Simulation summary

AuP [I41/acd] | r2SCAN | unit-cell volume (32 atoms) 802.2 Å³ | volume per atom 25.07 Å³
SnTa2O6 [C2/c] | r2SCAN | unit-cell volume 466.9 Å³ | number of formula units Z 4
TiCoAl4 [Amm2] | r2SCAN | unit-cell volume 171.2 Å³ | number of formula units Z 2 | volume per atom 14.26 Å³
rutile tin dioxide [P4_2/mnm, tetragonal] | PBE+D3 | unit-cell volume (Z = 2) 76.29 Å³
TaP [I41md] | OFR2 | unit-cell volume (8 atoms) 125.0 Å³ | volume per atom 15.62 Å³
rhombohedral Al3NiS6 [R-3, rhombohedral] | r2SCAN | unit-cell volume (hexagonal axes, 30 atoms) 515.4 Å³
tetragonal strontium aluminum tantalate [P4/mmm, tetragonal] | r2SCAN0 | unit-cell volume 118.5 Å³ | number of formula units Z 1
cubic Br6Cs2GePb [Fm-3m, cubic] | PBEsol | unit-cell volume 1456 Å³ | number of formula units Z 4 | volume per atom 36.40 Å³
CdZnO2 [P3m1] | r2SCAN | unit-cell volume (12 atoms) 168.7 Å³ | volume per atom 14.06 Å³
Ca6GeBi2 [P-62m] | r2SCAN+rVV10 | unit-cell volume (9 atoms) 277.6 Å³
trigonal Nb2S2Se4W [P3m1, trigonal] | LDA | unit-cell volume 171.8 Å³ | number of formula units Z 1
monoclinic Bi4Sb2SeTe8 [Cm, monoclinic] | SevenNet-0+D3(BJ) (machine-learned potential) | unit-cell volume 968.0 Å³ | number of atoms in the cell 30 | volume per atom 32.27 Å³
rhombohedral KLiNb2O6 [R32, rhombohedral] | MACE-MPA-0 (machine-learned potential) | unit-cell volume (hexagonal axes) 375.2 Å³ | number of formula units Z 3 | volume per atom 12.51 Å³
Au3Si [Fm-3m] | TPSS | unit-cell volume 274.2 Å³ | number of formula units Z 4
trigonal Al2BIn3N6 [P31m, trigonal] | PBE | unit-cell volume (Z = 1) 147.6 Å³
trigonal Pb3S2Te [P-3m1, trigonal] | PBEsol | unit-cell volume (6 atoms) 168.4 Å³
hexagonal YZn5 [P6/mmm, hexagonal] | r2SCAN | unit-cell volume (6 atoms) 99.30 Å³ | volume per atom 16.55 Å³
orthorhombic Cu2PtSe4 [Imma, orthorhombic] | r2SCAN | unit-cell volume (28 atoms) 557.8 Å³ | volume per atom 19.92 Å³
Cs2HgTe2 [Pbam] | PET-MAD-S 1.6+D3(BJ) (machine-learned potential) | unit-cell volume (10 atoms) 474.9 Å³
monoclinic Cu8Li5Zn [C2/m, monoclinic] | r2SCAN | unit-cell volume (28 atoms) 337.8 Å³
trigonal Ag2TcZn [P-31m, trigonal] | r2SCAN | unit-cell volume (72 atoms) 1124 Å³
tetragonal BaHf2O5 [I4/mcm, tetragonal] | r2SCAN | unit-cell volume (32 atoms) 433.6 Å³ | volume per atom 13.55 Å³
orthorhombic zinc silicate [Cmc2_1, orthorhombic] | rigid-ion Morse (force field) | unit-cell volume 250.7 Å³ | number of atoms in the cell 28 | volume per atom 8.955 Å³
trigonal InLiSb [P-3m1, trigonal] | PBEsol | unit-cell volume (Z = 2) 163.3 Å³
monoclinic Ge3Si3Ti2W [C2, monoclinic] | r2SCAN | unit-cell volume (18 atoms) 262.4 Å³
cubic As4Ni3PdZn4 [P-43m, cubic] | HSE06 | unit-cell volume 185.9 Å³ | number of atoms in the cell 12
orthorhombic AlGaN4Sc2 [Pmmm, orthorhombic] | HSE06 | unit-cell volume (8 atoms) 81.50 Å³ | volume per atom 10.19 Å³
tetragonal CdCs2I6Sn [P4/m, tetragonal] | PBE | unit-cell volume (10 atoms) 461.7 Å³ | volume per atom 46.17 Å³
rock-salt palladium hydride | PBEsol | unit-cell volume (8 atoms) 67.52 Å³
monoclinic copper cadmium germanium selenide [C2, monoclinic] | SevenNet-l3i5 (machine-learned potential) | unit-cell volume 383.7 Å³ | number of atoms in the cell 16 | volume per atom 23.98 Å³
rhombohedral GeSi [R-3m, rhombohedral] | GFN1-xTB (tight binding) | unit-cell volume (hexagonal axes) 276.4 Å³ | number of atoms in the cell 12
orthorhombic Ga3GeLa3 [Imm2, orthorhombic] | PBEsol | unit-cell volume 349.9 Å³ | number of atoms in the cell 14